Computed values

formula	symmetry	system	functional	remark	result
orthorhombic Ba$_{2}$YC$_{2}$O$_{6}$F$_{3}$	Pbcn, No. 60	S substituting for F, on the 8d position, fractional coordinates 0.09, 0.15, 0.58	r2SCAN with HSE06 band edges	further charges may be stable	unpaired electrons (charge +3) 0.00; unpaired electrons (charge +1) 0.00; unpaired electrons (charge 0) 1; unpaired electrons (charge -1) 0.00
orthorhombic magnesium silicon nitride	-	O substituting for N, 4a site at (0.05, 0.6, 0.36)	r2SCAN with HSE06 band edges	-	unpaired electrons (charge +1) 0.00; unpaired electrons (charge 0) 1; unpaired electrons (charge -1) 0.00
monoclinic Cu(C$_{4}$H$_{4}$N$_{2}$)(SCN)	P2$_{1}$, No. 4	N-site vacancy, 2a site at (0.13, 0.93, 0.42)	r2SCAN+rVV10 with HSE06 band edges	-	unpaired electrons (charge 0) 1; unpaired electrons (charge -1) 0.00
OsSbSe	P21/c	Br on Se's site	r2SCAN with HSE06 band edges	further charges may be stable	unpaired electrons (charge +1) 0.00; unpaired electrons (charge 0) 1; unpaired electrons (charge -1) 0.00
orthorhombic NbMg$_{2}$LaN$_{4}$	Pmn2$_{1}$, No. 31	antisite Mg on the La sublattice	r2SCAN with HSE06 band edges	further charges may be stable	unpaired electrons (charge 0) 1; unpaired electrons (charge -1) 0.00
Sc(TeO3)F	Pnna	F on O's site, site 8e at 0.06 0.55 0.59	r2SCAN with HSE06 band edges	-	unpaired electrons (charge +1) 0.00; unpaired electrons (charge 0) 1; unpaired electrons (charge -1) 0.00
rooseveltite (bismuth orthoarsenate)	-	vanadium substituting for Bi	r2SCAN with HSE06 band edges	-	unpaired electrons (charge +2) 0.00; unpaired electrons (charge +1) 1; unpaired electrons (charge 0) 2; unpaired electrons (charge -2) 0.00; unpaired electrons (charge -3) 1; unpaired electrons (charge -4) 0.00
trigonal Ta$_{4}$Ba$_{5}$O$_{15}$	P$\bar{3}$m1, No. 164	O self-interstitial	r2SCAN with HSE06 band edges	-	unpaired electrons (charge +4) 0.00; unpaired electrons (charge +3) 1; unpaired electrons (charge +2) 0.00; unpaired electrons (charge +1) 1; unpaired electrons (charge 0) 0.00; unpaired electrons (charge -2) 0.00
orthorhombic Ba$_{2}$Ge	Pnma, No. 62	Ga substituting for Ge	r2SCAN with HSE06 band edges	-	unpaired electrons (charge 0) 1; unpaired electrons (charge -1) 0.00
KTP-type RTP	-	F substituting for O, 4a site at (0.22, 0.55, 0.68)	r2SCAN with HSE06 band edges	-	unpaired electrons (charge +1) 0.00; unpaired electrons (charge 0) 1
orthorhombic TlGeS$_{2}$	Pnma, No. 62	N substituting for S, on the 8d position, fractional coordinates 0.16, 0.5, 0.65	r2SCAN+rVV10 with HSE06 band edges	-	unpaired electrons (charge +1) 0.00; unpaired electrons (charge 0) 1; unpaired electrons (charge -1) 0.00
Bi12SnO20	I23	N on O's site, site 8c at 0.39 0.39 0.39	r2SCAN with HSE06 band edges	further charges may be stable	unpaired electrons (charge +3) 2; unpaired electrons (charge -1) 0.00
tetragonal GaHg$_{2}$CuS$_{4}$	I$\bar{4}$, No. 82	antisite Cu on the Ga sublattice	r2SCAN with HSE06 band edges	further charges may be stable	unpaired electrons (charge 0) 2; unpaired electrons (charge -1) 1
alpha-stannous selenide	-	Sn self-interstitial	r2SCAN+rVV10 with HSE06 band edges	-	unpaired electrons (charge +2) 0.00; unpaired electrons (charge +1) 1; unpaired electrons (charge 0) 0.00
orthorhombic magnesium metasilicate perovskite	-	Mg self-interstitial	r2SCAN with HSE06 band edges	further charges may be stable	unpaired electrons (charge +2) 0.00; unpaired electrons (charge +1) 1; unpaired electrons (charge 0) 0.00
Cu2CdGeSe4	Pmn21	Cd vacancy	r2SCAN with HSE06 band edges	further charges may be stable	unpaired electrons (charge -1) 1; unpaired electrons (charge -2) 0.00
α-cristobalite germanium(IV) oxide	P4$_{1}$2$_{1}$2, No. 92	Ga substituting for Ge	r2SCAN with HSE06 band edges	-	unpaired electrons (charge +2) 1; unpaired electrons (charge +1) 0.00; unpaired electrons (charge 0) 1; unpaired electrons (charge -1) 0.00
triclinic ordered Ga$_{1.75}$Al$_{0.25}$O$_{3}$	P$\bar{1}$, No. 2	Cr substituting for Ga, 2i site at (0.09, 0.09, 0.7)	r2SCAN with HSE06 band edges	-	unpaired electrons (charge +3) 0.00; unpaired electrons (charge +2) 1; unpaired electrons (charge +1) 2; unpaired electrons (charge 0) 3
tetragonal CdAg$_{2}$SiTe$_{4}$	I$\bar{4}$2m, No. 121	antisite Te on the Si sublattice	r2SCAN+rVV10 with HSE06 band edges	-	unpaired electrons (charge +1) 1; unpaired electrons (charge 0) 0.00; unpaired electrons (charge -1) 1
trigonal Ba$_{3}$ZnNb$_{2}$O$_{9}$ (barium zinc niobium oxide)	P$\bar{3}$m1, No. 164	O-site vacancy, 6i site at (0.17, 0.83, 0.68)	r2SCAN with HSE06 band edges	further charges may be stable	unpaired electrons (charge +2) 0.00; unpaired electrons (charge +1) 1; unpaired electrons (charge 0) 0.00
CsTa3O6(SeO3)2	P-3m1	interstitial O	r2SCAN with HSE06 band edges	further charges may be stable	unpaired electrons (charge +2) 0.00; unpaired electrons (charge +1) 1; unpaired electrons (charge 0) 0.00; unpaired electrons (charge -2) 0.00
4H-aluminium nitride	-	Co substituting for Al, Wyckoff position 2b at (1/3, 2/3, 0.25)	r2SCAN with HSE06 band edges	-	unpaired electrons (charge +2) 0.00; unpaired electrons (charge +1) 5; unpaired electrons (charge 0) 4; unpaired electrons (charge -1) 3
CaIn2O4	Fd-3m	interstitial In	r2SCAN with HSE06 band edges	-	unpaired electrons (charge +3) 0.00; unpaired electrons (charge +2) 1; unpaired electrons (charge +1) 0.00
orthorhombic BiMg$_{2}$O$_{6}$P	Pnma, No. 62	Sn substituting for Bi	r2SCAN with HSE06 band edges	-	unpaired electrons (charge +1) 0.00; unpaired electrons (charge 0) 1; unpaired electrons (charge -1) 0.00